Computed values

r2SCAN+rVV10 gives a film of Rh (100) (Fm-3m) on TiAl3 (001) (I4/mmm) a W_sep of 6.48 J m-2, a d_min (film–substrate) of 2.45 Å and a contact potential difference of 0.94 eV.

r2SCAN meta-GGA gives Ca5Al2P6 (space group Pbam) a strongest IR peak position of 250 cm^-1, an integrated intensity of the strongest infrared absorption band of 1336 km/mol, a total intensity of the IR-active modes of 7235 km/mol and a maximum polar-mode LO frequency ωLO of 431 cm^-1.